When the LiYSiO$_{4}$ (12-1) surface (P2$_{1}$/c) (top layer Li, then O, O, 2 O, 2 O, O, O and LiY$_{2}$Si$_{2}$, from the bulk band edges) is calculated with HSE06, the surface ionization energy is 7.63 eV.
When the KAgSe (001) surface (P4/nmm) (top layer K, then Se, from the bulk band edges) is calculated with r2SCAN+rVV10, the surface ionization energy is 2.40 eV.
We ran r2SCAN on the (010) surface of As2TeSe2 (P21/c) and found that its surface ionization energy is 5.43 eV.
When the C$_{14}$H$_{16}$N$_{2}$O$_{8}$Zn (010) surface (P-1) (top layer O, then 2 H, half a layer of H, O and CH, from the bulk band edges) is calculated with r2SCAN+rVV10, the surface ionization energy is 6.57 eV.
We ran r2SCAN on the half-Heusler DyNiBi (110) surface (top layer DyNiBi, then DyNiBi, from the bulk band edges) (remark: 4f levels left out) and found that its surface ionization energy is 3.65 eV.
When the SrCuAs (10-12) surface (P6$_{3}$/mmc) (top layer CuAs, then 2 Sr, from the bulk band edges) is calculated with HSE06, the surface ionization energy is 3.10 eV.
We ran HSE06 on the SrCa(O$_{2}$)$_{2}$ (001) surface (C2/m) (top layer O, then Sr, from the bulk band edges) and found that its surface ionization energy is 5.12 eV.
When the C$_{2}$H$_{5}$KN$_{3}$O$_{3}$PS$_{2}$ (010) surface (P-1) (top layer H, then HO, from the bulk band edges) is calculated with r2SCAN+rVV10, the surface ionization energy is 5.74 eV.
When the AgCu$_{2}$PS$_{4}$ (110) surface (Pmn2$_{1}$) (top layer AgS, then CuS, from the bulk band edges) is calculated with HSE06, the surface ionization energy is 5.65 eV.
When the SrHN (110) surface (I4mm) (10.6 Å film) is calculated with HSE12, the surface ionization energy is 3.10 eV.
We ran r2SCAN+rVV10 on the (001) surface of BaY2S4 (Pnma) (ending in S over BaS, from the bulk band edges) and found that its surface ionization energy is 5.82 eV.
We ran HSE06 on the KCdZn$_{2}$(BO$_{3}$)$_{2}$F (0001) surface (P-31c) (top layer half a layer of KF, then Zn, from the bulk band edges) and found that its surface ionization energy is 6.20 eV.
We ran rev-vdW-DF2 on the (001) surface of Li2O (P42/mnm) (4.6 Å film) and found that its surface ionization energy is 4.90 eV.
We ran r2SCAN on the rock-salt MgSe (210) surface (Fm-3m) (top layer MgSe, then MgSe, from the bulk band edges) and found that its surface ionization energy is 5.50 eV.
When the In$_{7}$AlSb$_{8}$ (110) surface (F-43m) (top layer In$_{4}$Sb$_{4}$, then In$_{3}$AlSb$_{4}$, from the bulk band edges) is calculated with HSE06, the surface ionization energy is 4.86 eV.
When the (01-12) surface of ternary skutterudite Rh2Ge3Se3 (R-3) (ending in Se over Ge, from the bulk band edges) is calculated with HSE06, the surface ionization energy is 4.91 eV.
When the BaGdAuSe$_{3}$ (011) surface (Cmcm) (top layer Au, then Se, from the bulk band edges) is calculated with r2SCAN+rVV10, the surface ionization energy is 5.38 eV.
When the vacancy-ordered double perovskite Rb$_{2}$PdBr$_{6}$ (331) surface (top layer 2 Br (out of RbBr$_{3}$), then RbBr (out of RbBr$_{3}$) and Pd, from the bulk band edges) is calculated with HSE06, the surface ionization energy is 7.18 eV.
We ran HSE06 on the (121) surface of La3VO5(OH)3 (P21/m) (ending in H (out of VO2H) over O (out of O2H), OH (out of O2H), 4 O, VO2 (out of VO2H) and 3 La, from the bulk band edges) and found that its surface ionization energy is 4.79 eV.
When the (110) surface of CdZnTe2 (I-42d) (ending in Te over CdZn, from the bulk band edges) is calculated with HSE06, the surface ionization energy is 5.68 eV.
We ran r2SCAN on the Ca$_{4}$MgTe$_{5}$ (11-20) surface (R-3m) (8.8 Å film) and found that its surface ionization energy is 4.69 eV.
We ran r2SCAN+rVV10 on the Ba(OH)I (10-10) surface (P6$_{3}$mc) and found that its surface ionization energy is 5.94 eV.
We ran HSE06 on the SrAl$_{4}$O$_{7}$ (100) surface (Pmn2$_{1}$) (top layer Al, then 2 O, from the bulk band edges) and found that its surface ionization energy is 7.94 eV.
We ran r2SCAN on the La$_{3}$Ni$_{2}$O$_{7}$ (100) surface (Cmcm) (top layer O, then La, from the bulk band edges) and found that its surface ionization energy is 3.11 eV.
We ran PBEsol on a thin (11-20)-oriented layer of PbSnTe$_{2}$ (about 9 Å thick ({110} on the underlying cubic axes), with Se for the outermost Te) and found that its ionization energy is 4.59 eV.
We ran HSE06 on the NdBi$_{2}$O$_{4}$Cl (102) surface (P4/mmm) (top layer O, then O and Bi, from the bulk band edges) (remark: 4f levels left out) and found that its surface ionization energy is 6.42 eV.
We ran r2SCAN on the (11-1) surface of Cu2ZnSiTe3S (Cm) (ending in Te over Si, from the bulk band edges) and found that its surface ionization energy is 5.09 eV.
We ran r2SCAN on the AlCr$_{5}$Se$_{8}$ (111) surface (F-43m) (top layer half a layer of Cr, then Cr and 4 Se, from the bulk band edges) and found that its surface ionization energy is 5.03 eV.
When the MgHg$_{2}$Se$_{3}$ (132) surface (Imm2) (top layer MgHg$_{2}$Se$_{3}$, then MgHg$_{2}$Se$_{3}$, from the bulk band edges) is calculated with r2SCAN+rVV10, the surface ionization energy is 5.78 eV.
When the BaCa$_{2}$MnPHF$_{4}$ (0001) surface (R-3m) is calculated with r2SCAN, the surface ionization energy is 3.26 eV.
When the CaLa$_{2}$B$_{10}$O$_{19}$ (001) surface (C2) (top layer half a layer of O, then O and LaBO$_{2}$, from the bulk band edges) is calculated with r2SCAN, the surface ionization energy is 6.94 eV.
We ran HSE06 on the (110) surface of Tl3In2I5 (C2/m) (9.2 Å film) and found that its surface ionization energy is 5.56 eV.